Simulation summary

HSE06 + SOC run on MgAs2 (space group I4_122) finished: undoped thermopower S at 900 K with relaxation time inversely proportional to the DOS = -749 μV K⁻¹
r2SCAN + SOC run on CuGa3P2Se2 (space group P-4m2) (remark: The undoped crystal's own electrons and holes change the coefficient by 10 μV/K or more up to 10¹⁹ per cm³ at 900 K, and the second set's often at heavier doping and lower temperature too. Those values hang on the gap, and on giving electrons and holes the same relaxation time. r2SCAN usually makes a gap too narrow. HSE06 gives these bands a gap of 1.53 eV) finished: undoped thermopower S at 600 K with relaxation time inversely proportional to the DOS = -664 μV K⁻¹, undoped thermopower S at 900 K with relaxation time inversely proportional to the DOS = -442 μV K⁻¹
HSE06 + SOC run on ordered Sn0.5Ge0.5Te (space group R3m) finished: undoped thermopower S at 600 K with relaxation time inversely proportional to the DOS = 39 μV K⁻¹, undoped thermopower S at 900 K with relaxation time inversely proportional to the DOS = 35 μV K⁻¹
r2SCAN + SOC run on CuAuSe4 (space group P21/m) (remark: The undoped crystal's own electrons and holes change the coefficient by 10 μV/K or more up to 10¹⁹ per cm³ at 300 K, up to 10²⁰ at 600 K and up to 10²⁰ at 900 K, and the second set's often at heavier doping and lower temperature too. Those values, of which some even have their sign reversed, hang on the gap, and on giving electrons and holes the same relaxation time. r2SCAN usually makes a gap too narrow. HSE06 gives these bands a gap of 0.52 eV) finished: undoped thermopower S at room temperature with relaxation time inversely proportional to the DOS = -149 μV K⁻¹, undoped thermopower S at 600 K with relaxation time inversely proportional to the DOS = -108 μV K⁻¹, undoped thermopower S at 900 K with relaxation time inversely proportional to the DOS = -92 μV K⁻¹
r2SCAN + SOC run on InTeSe3 (space group P2_1/m) (remark: The undoped crystal's own electrons and holes change the coefficient by 10 μV/K or more up to 10²¹ per cm³ at 300 K, up to 10²¹ at 600 K and up to 10²¹ at 900 K, and the second set's often at heavier doping and lower temperature too. Those values hang on the overlap, and on giving electrons and holes the same relaxation time. r2SCAN can close a real gap. HSE06 gives these bands no gap) finished: undoped thermopower S at room temperature with relaxation time inversely proportional to the DOS = -9 μV K⁻¹, undoped thermopower S at 600 K with relaxation time inversely proportional to the DOS = -13 μV K⁻¹, undoped thermopower S at 900 K with relaxation time inversely proportional to the DOS = -18 μV K⁻¹
HSE06 + SOC run on RhSbSe (space group P2_13) finished: undoped thermopower S at 600 K with relaxation time inversely proportional to the DOS = 841 μV K⁻¹, undoped thermopower S at 900 K with relaxation time inversely proportional to the DOS = 514 μV K⁻¹
r2SCAN + SOC run on ordered Ba0.5Sr1.5Sn (space group Pmc2_1) (remark: The undoped crystal's own electrons and holes change the coefficient by 10 μV/K or more up to 10¹⁹ per cm³ at 600 K and up to 10²⁰ at 900 K, and the second set's often at heavier doping and lower temperature too. Those values, of which some even have their sign reversed, hang on the gap, and on giving electrons and holes the same relaxation time. r2SCAN usually makes a gap too narrow) finished: undoped thermopower S at room temperature with relaxation time inversely proportional to the DOS = -671 μV K⁻¹, undoped thermopower S at 600 K with relaxation time inversely proportional to the DOS = -369 μV K⁻¹, undoped thermopower S at 900 K with relaxation time inversely proportional to the DOS = -251 μV K⁻¹
HSE06 + SOC run on YIr4B4 (space group P42/n) finished: undoped thermopower S at room temperature with relaxation time inversely proportional to the DOS = -6 μV K⁻¹, undoped thermopower S at 600 K with relaxation time inversely proportional to the DOS = -3 μV K⁻¹, undoped thermopower S at 900 K with relaxation time inversely proportional to the DOS = 0 μV K⁻¹
r2SCAN + SOC run on CdSb-type ZnSb (remark: The undoped crystal's own electrons and holes change the coefficient by 10 μV/K or more up to 10¹⁹ per cm³ at 600 K and up to 10¹⁹ at 900 K, and the second set's often at heavier doping and lower temperature too. Those values, of which some even have their sign reversed, hang on the gap, and on giving electrons and holes the same relaxation time. r2SCAN usually makes a gap too narrow. HSE06 gives these bands a gap of 0.57 eV) finished: undoped thermopower S at room temperature with relaxation time inversely proportional to the DOS = 185 μV K⁻¹, undoped thermopower S at 600 K with relaxation time inversely proportional to the DOS = 127 μV K⁻¹, undoped thermopower S at 900 K with relaxation time inversely proportional to the DOS = 109 μV K⁻¹
HSE06 + SOC run on Zr2Ni2AlSb (space group I-42d) finished: undoped thermopower S at 600 K with relaxation time inversely proportional to the DOS = -598 μV K⁻¹, undoped thermopower S at 900 K with relaxation time inversely proportional to the DOS = -431 μV K⁻¹
r2SCAN + SOC run on AgSbO3 (space group Fd-3m) (remark: The undoped crystal's own electrons and holes change the coefficient by 10 μV/K or more up to 10¹⁸ per cm³ at 600 K and up to 10¹⁹ at 900 K, and the second set's often at heavier doping and lower temperature too. Those values, of which some even have their sign reversed, hang on the gap, and on giving electrons and holes the same relaxation time. r2SCAN usually makes a gap too narrow. HSE06 gives these bands a gap of 2.00 eV; The holes are so heavy that they may hop rather than move in bands, which the calculation assumes) finished: undoped thermopower S at 600 K with relaxation time inversely proportional to the DOS = -629 μV K⁻¹, undoped thermopower S at 900 K with relaxation time inversely proportional to the DOS = -393 μV K⁻¹
HSE06 + SOC run on Fe2P-type Pt2Ge finished: undoped thermopower S at room temperature with relaxation time inversely proportional to the DOS = -3 μV K⁻¹, undoped thermopower S at 600 K with relaxation time inversely proportional to the DOS = -6 μV K⁻¹, undoped thermopower S at 900 K with relaxation time inversely proportional to the DOS = -8 μV K⁻¹